{"compound": "Y2PI2", "space_group": "#164", "method": "rev-vdW-DF2", "cell volume V [Å³]": 150.4, "number of formula units Z": 1}
{"compound": "LiCa2Y3S6", "space_group": "#12", "method": "DFT-HSE06", "cell volume V [Å³]": 511.3, "number of formula units Z": 2, "volume per atom [Å³]": 21.30}
{"compound": "Zr3CO4", "space_group": "#11", "method": "r2SCAN+rVV10", "cell volume V [Å³]": 970.4, "number of formula units Z": 10, "volume per atom [Å³]": 12.13}
{"compound": "fcc Mo", "method": "DFT-PBEsol", "cell volume V [Å³]": 62.08, "number of atoms in the cell": 4}